Computed values

Task: estimate the DFT-r2SCAN result for cubic scandium zinc oxide (Sc3ZnO) in Pm-3m.
Answer: total spin moment 0.00 μB per formula unit

Task: estimate the r2SCAN+U result for Cu2NiO3 in C2/m.
Answer: magnetic moment per formula unit 0.00 μB

Task: estimate the DFT-PBEsol result for tetragonal magnesium palladium telluride (MgPd5Te2) in I4/mmm.
Answer: net magnetic moment 0.00 μB per formula unit

Task: estimate the r2SCAN+rVV10 result for hexagonal aluminum chromium selenide (Al2Cr2Se5) in P63/mmc (remark: the magnetic order is undecided).
Answer: total spin moment 8.00 μB per formula unit

Q: What does r2SCAN+U give for tetragonal strontium iron titanium oxide (Sr2FeTiO6) in P4/mmm?
A: The net moment per formula unit is 4.0 μB.

Task: estimate the DFT-r2SCAN result for tetragonal radium barium iridium oxide (Ra2BaIrO6) in I4/m (remark: the magnetic order is undecided).
Answer: net moment per formula unit 0.6 μB

Q: What does PBE+U give for rhombohedral sodium vanadium oxide (Na7VO6) in R3?
A: The total magnetic moment per formula unit is 0.00 Bohr magnetons.

Task: estimate the DFT-r2SCAN result for CePt3 in Pm-3m.
Answer: magnetic moment 0.00 μB/formula unit